Computed values

Within r2SCAN meta-GGA, CuNi9V2 in P4/mmm is found to have a net magnetic moment of 0.47 μB per formula unit.

MoV7La8O32 in P1 was studied in HSE06 hybrid DFT (remark: the magnetic order is undecided), where its net magnetic moment equals 1.00 μB per formula unit.

Within r2SCAN+U, MnF3 in P2_1/c is found to have a net magnetic moment of 4.0 μB per formula unit.

Within r2SCAN+rVV10, Dy2TeSe2 in Immm (remark: 4f moments left out) is found to have a net magnetic moment of 0.00 μB per formula unit.

NiCuAl3Ge in R3m was studied in r2SCAN meta-GGA, where its net magnetic moment equals 0.00 μB per formula unit.

B2 WTa was studied in r2SCAN meta-GGA, where its net magnetic moment equals 0.00 μB per formula unit.

Pd2NaK3As4 in Pmmn was studied in r2SCAN+rVV10, where its net magnetic moment equals 0.00 μB per formula unit.

VCr3InTe8 in R3m was studied in r2SCAN+rVV10, where its net magnetic moment equals 10.00 μB per formula unit.